Simulation summary

r2SCAN gives rhombohedral Sr2CaPd6Pt3 in R-3m, rhombohedral a Sr 4d partial density of states at the Fermi level per eV per Sr atom of 0.16, a Ca 3d partial density of states at the Fermi level per eV per Ca atom of 0.14, a Pd 4d partial density of states at the Fermi level per eV per Pd atom of 0.87 and a Pt 5d partial density of states at the Fermi level per eV per Pt atom of 1.01.
r2SCAN predicts that monoclinic Rb3Cu8Se6 in C2/m, monoclinic has a Cu 3d partial density of states at the Fermi level per eV per Cu atom of 0.29 and a Se 4p partial density of states at the Fermi level per eV per Se atom of 0.49.
r2SCAN+rVV10 predicts that Tl2PuSnSe4 in P2/m has a Se 4p partial density of states at the Fermi level per eV per Se atom of 0.17.
r2SCAN gives V8N in P42/mnm a V 3d partial density of states at the Fermi level per eV per V atom of 0.98 and a N 2p partial density of states at the Fermi level per eV per N atom of 0.053.
r2SCAN predicts that PrMn4Al8 in I4/mmm has a Pr 5d partial density of states at the Fermi level per eV per Pr atom of 0.31, a Mn 3d partial density of states at the Fermi level per eV per Mn atom of 0.54 and an Al 3p partial density of states at the Fermi level per eV per Al atom of 0.14.
r2SCAN predicts that CuTi4S8 in R-3m has a Cu 3d partial density of states at the Fermi level per eV per Cu atom of 0.18, a Ti 3d partial density of states at the Fermi level per eV per Ti atom of 1.19 and a S 3p partial density of states at the Fermi level per eV per S atom of 0.11.
r2SCAN predicts that monoclinic Ti3VIr6 in P2_1/m, monoclinic has a Ti 3d partial density of states at the Fermi level per eV per Ti atom of 0.55, a V 3d partial density of states at the Fermi level per eV per V atom of 1.20 and an Ir 5d partial density of states at the Fermi level per eV per Ir atom of 0.34.
r2SCAN predicts that orthorhombic LaScGa3 in Cmcm, orthorhombic has a La 5d partial density of states at the Fermi level per eV per La atom of 0.63, a La 4f partial density of states at the Fermi level per eV per La atom of 0.043, a Sc 3d partial density of states at the Fermi level per eV per Sc atom of 0.70, a Ga 4s partial density of states at the Fermi level per eV per Ga atom of 0.007 and a Ga 4p partial density of states at the Fermi level per eV per Ga atom of 0.16.
r2SCAN predicts that tetragonal Zr4N5 in I4/m, tetragonal has a Zr 4d partial density of states at the Fermi level per eV per Zr atom of 0.32 and a N 2p partial density of states at the Fermi level per eV per N atom of 0.077.
r2SCAN gives tetragonal SrCu11 in I4_1/amd, tetragonal a Sr 4d partial density of states at the Fermi level per eV per Sr atom of 0.42 and a Cu 3d partial density of states at the Fermi level per eV per Cu atom of 0.092.
r2SCAN gives Ni5Si2 in Cccm a Ni 3d partial density of states at the Fermi level per eV per Ni atom of 0.53 and a Si 3p partial density of states at the Fermi level per eV per Si atom of 0.23.
r2SCAN predicts that orthorhombic MgNiZn in Imma, orthorhombic has a Ni 3d partial density of states at the Fermi level per eV per Ni atom of 0.48 and a Zn 3d partial density of states at the Fermi level per eV per Zn atom of 0.011.
r2SCAN gives monoclinic La2PtSi2 in C2/m, monoclinic a La 5d partial density of states at the Fermi level per eV per La atom of 0.65, a La 4f partial density of states at the Fermi level per eV per La atom of 0.060, a Pt 5d partial density of states at the Fermi level per eV per Pt atom of 0.16 and a Si 3p partial density of states at the Fermi level per eV per Si atom of 0.19.
r2SCAN+rVV10 predicts that orthorhombic La4Te2S3 in Cmce, orthorhombic has a La 5d partial density of states at the Fermi level per eV per La atom of 0.41, a La 4f partial density of states at the Fermi level per eV per La atom of 0.068, a Te 5s partial density of states at the Fermi level per eV per Te atom of 0.006, a Te 5p partial density of states at the Fermi level per eV per Te atom of 0.024 and a S 3p partial density of states at the Fermi level per eV per S atom of 0.020.
r2SCAN gives double perovskite Ba2LuReO6 a Ba 5d partial density of states at the Fermi level per eV per Ba atom of 0.078, a Lu 5d partial density of states at the Fermi level per eV per Lu atom of 0.086, a Lu 4f partial density of states at the Fermi level per eV per Lu atom of 0.015, a Re 5d partial density of states at the Fermi level per eV per Re atom of 2.43 and an O 2p partial density of states at the Fermi level per eV per O atom of 0.24.
r2SCAN gives orthorhombic YbB2O4 in Pbcn, orthorhombic an Yb 5d partial density of states at the Fermi level per eV per Yb atom of 0.001, an Yb 4f partial density of states at the Fermi level per eV per Yb atom of 0.63, a B 2p partial density of states at the Fermi level per eV per B atom of 0.001 and an O 2p partial density of states at the Fermi level per eV per O atom of 0.001.